Calculated properties

magnesium cobaltite (MgCo2O4) (Fd-3m, cubic)
functional: r2SCAN+U
phonon cutoff frequency: 748 cm^-1
highest LO phonon frequency at Γ: 748 cm^-1
average phonon wavenumber: 459 cm^-1
Debye temperature from the mean lattice vibrational frequency: 881 K
max. phononic bandgap width: 26 cm^-1
zero-point vibrational energy (ZPVE): 85.4 meV atom⁻¹

C14H19NO5 (P-1, triclinic)
functional: r2SCAN+rVV10
n(C 2p) per atom summed over filled states: 2.7
barycentre of the filled part of the C 2p band referenced to the valence band edge Ev: -4.55 eV
n(H 1s) per atom summed over filled states: 0.7
barycentre of the filled part of the H 1s band referenced to the valence band edge Ev: -4.86 eV
n(O 2p) per atom summed over filled states: 4.5
barycentre of the filled part of the O 2p band referenced to the valence band edge Ev: -3.43 eV

Ag2As4HO14Rb3 (P-1, triclinic)
functional: DFT (r2SCAN)
mean atomic volume: 17 Å^3/atom

Be3N6Ti4 (R3m, rhombohedral)
functional: r2SCAN with the coupling to phonons
γ (r2SCAN): 11.34 mJ/(mol K²)